First-principles data

HSE06 predicts that Sn2BO3Br [P321, No. 150] has a unit cell volume of 137.9 Å³, a number of formula units Z of 1 and a volume per atom of 19.70 Å³.